DFT results

compound & space group & system & method & electronic specific-heat coefficient γ [mJ/(mol K²)] \\
\hline
CuNi₄Se₈ & F4̄3m & - & PBEsol+DMFT & 22.06 \\
O₈TaTi₃ & R3̄ & - & PBEsol+DMFT & 31.43 \\
CaMn₂P₂ & I4/mmm & +1% biaxial strain in the (001) plane, other dimensions held & PBEsol+DMFT & 45.125 \\
Al₃Co₂ & I4/mmm & (101) surface plane, 8.6 Å film & PBEsol+DMFT & 19.390 \\
Cu₂Se₆Te & P3̄1m & on the lattice of Pd2TeSe6 & PBEsol+DMFT & 12.447 \\
NiAs-type TeTi & P6₃/mmc & - & PBEsol+DMFT & 6.296 \\
Fe₃Ta₂V & R3̄m & - & PBEsol+DMFT & 41.934 \\
AlCoIrTi & P4₂22 & - & PBEsol+DMFT & 19.148 \\
Co₆CuTa & P4/mmm & +3% uniaxial strain along [001] & PBEsol+DMFT & 79.136 \\
InPd₃Sn₂ & P6̄m2 & - & PBEsol+DMFT & 5.862 \\
Fe₂RuSc₃Si₃ & Amm2 & -3.6% biaxial strain in the (001) plane, other dimensions held & PBEsol+DMFT & 14.472 \\
Ge₅SnV₃ & C2 & - & PBEsol+DMFT & 25.785 \\